Computed values

At the r²SCAN's bands fitted to HSE06's (with spin-orbit coupling) level, ScWB4 (#10) (temperature: 600, bands: hse06, doping: 20) shows a signed HSE06+SOC energy gap of the underlying bands (negative = overlap) of -0.12 eV.
According to r²SCAN's bands fitted to HSE06's (with spin-orbit coupling), Sr3PbTe4 (#166) (temperature: 600, bands: hse06, doping: 21) has a signed HSE06+SOC energy gap of the underlying bands (negative = overlap) of 1.54 eV.